According to r2SCAN, SnPd2SrSi [#129] has a real permittivity ε′ at 633 nm of -12 and an Im(ε) at 633 nm of 11.
According to HSE06, AuMoNb2 [#225] has a near-Fermi-level density of states (DOS, window half-width ≈ 0.2 eV) of 0.761 states/eV per atom and a mean Fermi speed of 4.015 10⁵ m/s.
According to r2SCAN, In2Ir4CaGe4 [#121] has a shear modulus of 82.5 GPa, a modulus of elasticity in tension of 209 GPa, a Poisson coefficient of 0.27, a volumetric mass density of 10.6 g/cm^3, a bulk modulus of 149 GPa and a universal anisotropy factor AU of 0.33.
According to r2SCAN, FePrSi2 [#63] has a Pr 5d partial density of states at the Fermi level per eV per Pr atom of 0.35, a Fe 3d partial density of states at the Fermi level per eV per Fe atom of 0.78 and a Si 3p partial density of states at the Fermi level per eV per Si atom of 0.12.